intermetallic SrMgPt4Sn2 [R-3m, No. 166] was studied in GGA-PBEsol, where its volume equals 19.8 Å³/atom.